Q: What does PBEsol give for ZrAu7 [Fm-3m]?
A: The unit cell volume (32 atoms) is 562.2 Å³.

Q: What does PET-OMAD-S (machine-learned potential) give for Li2GeS3 [Imm2]?
A: The cell volume V (12 atoms) is 237.3 Å³.

Q: What does PBEsol give for TaTiMo2 [Cmmm]?
A: The unit cell volume (Z = 2) is 127.2 Å³.

Q: What does LDA give for AlB [R-3m]?
A: The volume of the conventional unit cell (hexagonal axes) is 124.1 Å³ and the number of formula units Z is 6.

Q: What does r²SCAN give for HfPdGe [Pnma]?
A: The unit cell volume is 201.1 Å³, the number of atoms in the cell is 12 and the volume per atom is 16.76 Å³.

Task: estimate the r²SCAN result for BaPd2S4 [P2_1/m].
Answer: unit cell volume 313.9 Å³ and number of atoms in the cell 14

Task: estimate the PET-OMAD-S+D3(BJ) (machine-learned potential) result for In4Se3S [P3m1].
Answer: unit cell volume 213.1 Å³ and number of formula units Z 1

Task: estimate the PBEsol result for AuCo4In3 [P-6m2].
Answer: conventional cell volume 130.2 Å³ and number of atoms in the cell 8

Q: What does r²SCAN+D4+SOC give for Hg4S2SeTe [Cm]?
A: The volume of the unit cell is 454.0 Å³ and the number of formula units Z is 2.

Q: What does r²SCAN give for AlTi [P6_3/mmc]?
A: The cell volume V is 66.37 Å³ and the number of atoms in the cell is 4.

Q: What does PET-OMat-S (machine-learned potential) give for CsCl-type TiRu?
A: The volume of the unit cell (Z = 1) is 29.24 Å³ and the volume per atom is 14.62 Å³.

Task: estimate the r²SCAN result for Hf2NiAs [P2_1/m].
Answer: unit cell volume 136.3 Å³ and number of formula units Z 2